Computed values

Crystal, Symmetry, Functional, Magnetic moment at the samarium sites with 4f moments omitted [μB], Magnetic moment at the silicon sites with 4f moments omitted [μB]
SmCo₉Si₄, #140, r2SCAN, -0.06, -0.05